Crystal; Space group; Theory; Result
omega-phase titanium; -; PET-MAD-S 1.6 (machine-learned potential); "conventional cell volume 51.37 Å³; number of atoms in the cell 3"
palladium monotelluride (PdTe); No. 216; DFT-LDA; conventional cell volume (Z = 4) 202.6 Å³
fcc cadmium; -; GGA-PBEsol; conventional cell volume (4 atoms) 84.37 Å³
In4SbP3; No. 215; r2SCAN+D3(BJ)-ATM; conventional cell volume (8 atoms) 221.0 Å³
CuPt-ordered In2AsSb; -; GGA-PBE; "conventional cell volume (hexagonal axes) 396.3 Å³; number of formula units Z 3"
V2NbCN2; No. 44; GGA-PBEsol; "conventional cell volume (Z = 4) 242.9 Å³; volume per atom 10.12 Å³"
Al6P3As2Sb; C2; MACE-MPA-0 (machine-learned potential); conventional cell volume (24 atoms) 546.7 Å³
V2(PO4)2F3; No. 107; r2SCAN+U; "conventional cell volume 428.4 Å³; number of formula units Z 2"